Computed values

With PET-OMat-S (machine-learned potential), we obtain for tetragonal Ta₄CrMn₃ (P4/mmm, no. 123) a compression modulus of 226 GPa.
With r2SCAN+D3(BJ), we obtain for a two-dimensional (2D) nanosheet of orthorhombic MgSn₇O₈ (Amm2, no. 38) (1 layer) a cleavage energy of 0.46 J m-2.
With r2SCAN meta-GGA, we obtain for BaCu4TiO(PO4)4 (P4212) (remark: without LO-TO splitting) a highest optical phonon frequency at Γ of 1158 cm-1.
Calculations on orthorhombic PSeF₃ (Pmn2₁, no. 31) (at 8 GPa) with rev-vdW-DF2 yield a hole conductivity effective mass (directional harmonic mean) of 1.047 mₑ.
Calculations on rhombohedral Sr₂Pt₆AlB (R3̄m, no. 166) with r2SCAN meta-GGA yield an average Bader volume of Sr of 17.2 Å³, an average Bader volume of Pt of 23.1 Å³, an average Bader volume of Al of 6.3 Å³ and an average Bader volume of B of 5.7 Å³.
With r2SCAN meta-GGA, we obtain for tetragonal RhIrGa₄ (I4₁/amd, no. 141) an electron occupation of the 4p subshell per gallium atom of 1.9 and an occupied Ga 4p band center relative to the Fermi level of -3.98 eV.
Calculations on tetragonal AuAlSnSe₄ (I4̄, no. 82) with EV93 yield a calculated E_gap of 1.16 eV.
Calculations on rhombohedral MgCd₂Sn₂S₅ (R3̄m, no. 166) with r2SCAN meta-GGA yield a θ_D^el of 304.1 K.
Calculations on monoclinic Rb₂ThBr₄F₂ (C2/m, no. 12) with r2SCAN+rVV10 yield an energy above the hull (EAH) of 71 meV atom⁻¹, a crystal binding energy relative to isolated atoms of 4.38 eV/atom, a theoretical density of 4.58 g/cm^3 and a DFT+SOC formation energy of -2.633 eV/atom.
Calculations on the (110) tetragonal Mn₂CoZn surface (P4mm, no. 99) (8.0 Å film) with HISS (remark: doubtful) yield a work function Φ of 4.47 eV.
With r2SCAN meta-GGA, we obtain for tetragonal YSc₃Mg₂ (P4/mmm, no. 123) a net magnetic moment μ of 0.00 Bohr magnetons per atom.
With r2SCAN meta-GGA, we obtain for the (110) orthorhombic BaPd₂In surface (Pnma, no. 62) a surface energy per unit area of 0.77 J m-2.
With r2SCAN meta-GGA, we obtain for orthorhombic Fe₃Ni (Cmmm, no. 65) a net magnetic moment μ of 2.21 Bohr magnetons per atom.
With r2SCAN + SOC, we obtain for electrons in FeSi (Pm-3m) (remark: The undoped crystal's own electrons and holes change the coefficient by 10 μV/K or more up to 10²¹ per cm³ at 300 K, up to 10²¹ at 600 K and up to 10²¹ at 900 K, and the second set's often at heavier doping and lower temperature too. Those values, of which some even have their sign reversed, hang on the overlap, and on giving electrons and holes the same relaxation time) a thermopower at 600 K for a doping level of 1e+18 cm⁻³ of 21 μV/K, a thermopower at 600 K for a doping level of 1e+19 cm⁻³ of 21 μV/K, a thermopower at 600 K for a doping level of 1e+20 cm⁻³ of 19 μV/K and a thermopower at 600 K for a doping level of 1e+21 cm⁻³ of -7 μV/K.
With r2SCAN meta-GGA, we obtain for Sc3Mg3PdPt2 (P-62m) a ΔE_f of -0.83 eV/atom.
With PET-OMAD-S (machine-learned potential), we obtain for Mg3BN3 (P4/mmm) (+3.6% shear strain between [110] and [001]) an E_strain of 1.674 meV atom⁻¹ and a τ of 1.337 GPa.
With DFT-LDA, we obtain for rhombohedral Al₅P₄As (R3̄m, no. 166) a ΔE_f of -0.38 eV/atom.
Calculations on rhombohedral Zr₃VF₁₅ (R3̄c, no. 167) with r2SCAN+U yield an energy above the hull (EAH) of 2 meV atom⁻¹ and a theoretical density of 4.44 g/cm^3.
With Boltzmann equation in the hybrid HSE06, we obtain for alpha-MnB₂O₄ (temperature: 300) (remark: without scattering by spins) an orientationally averaged κ_ph at room temperature from the BTE with HSE06 force constants of 3.07 W/m·K, a HSE06 Boltzmann-transport lattice thermal conductivity κ_l along the poorest-conducting direction at room temperature of 2.83 W/m·K and a ratio of largest to smallest principal lattice thermal conductivity at room temperature from the phonon Boltzmann equation at the HSE06 level of 1.20.
With DFT (PBEsol), we obtain for trigonal ZnSbAs (P3m1, no. 156) a lowest zone-centre optic mode frequency (negative when imaginary) of 66.62 cm-1.
Calculations on spinel ZnGa2O4 (Fd-3m) (on the r2SCAN structure) with HISS yield a calculated E_gap of 5.47 eV.
Calculations on triclinic (O₂)₂Al₄(F₂)F₁₄ (P1̄, no. 2) with r2SCAN+rVV10 yield a net magnetic moment μ of 0.00 Bohr magnetons per atom.
With r2SCAN+rVV10, we obtain for F-43m InP(100) on P-3m1 CaMg2N2(0001) an ideal work of separation of 1.03 J m-2, a minimum distance across the interface d_min of 2.19 Å and an interfacial dipole of 1.68 eV.
Calculations on the (110) β-Lu₂Si₂O₇ surface with r2SCAN+rVV10 yield a surface EA (semi-local DFT) of 2.21 eV and an E_vac − E_VBM (semilocal DFT) of 7.40 eV.